With PBE, we obtain for L10 PdPt [P4/mmm] a unit cell volume (Z = 1) of 30.82 Å³. Calculations on K₃HI₂ [No. 123] with PBE+D3 yield a cell volume V (Z = 1) of 258.0 Å³ and a volume per atom of 43.00 Å³. Calculations on In₃Na₅O₄ [No. 25] with SevenNet-l3i5 (machine-learned potential) yield a cell volume (Z = 1) of 222.7 Å³ and a volume per atom of 18.56 Å³. Calculations on LuO₂ [No. 12] with PBEsol yield a unit cell volume (Z = 4) of 143.4 Å³ and a volume per atom of 11.95 Å³. Calculations on Ge₅Si₉ [No. 8] with PET-MAD-S 1.6 (machine-learned potential) yield a cell volume V of 588.5 Å³ and a number of formula units Z of 2. Calculations on BaWF₈ [No. 14] with r²SCAN yield a unit cell volume of 598.0 Å³ and a number of formula units Z of 4. With HSE06, we obtain for CsRb₃Ge₂Cl₆Br₂ [No. 38] a cell volume of 958.4 Å³ and a number of atoms in the cell of 28. Calculations on SrPdSi2 [Cmcm] with r²SCAN yield a unit cell volume of 321.8 Å³ and a number of formula units Z of 4.